Calculated properties

Crystal	Space group	Theory	Result
CsCuScS3	#63	DFT-r2SCAN	site-averaged Cu spin moment (incl. induced contributions) 0.77 μB
InVSbO6	C2/c	r2SCAN+U	site-averaged V spin moment (incl. induced contributions) 1 μB
ScZrIn2	Cmmm	DFT-r2SCAN	site-averaged Sc spin moment (incl. induced contributions) 0.59 μB; site-averaged Zr spin moment (incl. induced contributions) 0.33 μB
CrO(PO4)	#62	r2SCAN+U	site-averaged Cr spin moment (incl. induced contributions) 1 μB
PbMn2Br6	C2/m	r2SCAN+U+rVV10	site-averaged Mn spin moment (incl. induced contributions) 5 μB
L10 TiRh	-	DFT-r2SCAN	site-averaged Ti spin moment (incl. induced contributions) 0.33 μB
FeCrV4O12	#5	r2SCAN+U	site-averaged Fe spin moment (incl. induced contributions) 5 μB; site-averaged Cr spin moment (incl. induced contributions) 3 μB
CaNiH3BP2O10	#15	r2SCAN+U	site-averaged Ni spin moment (incl. induced contributions) 2 μB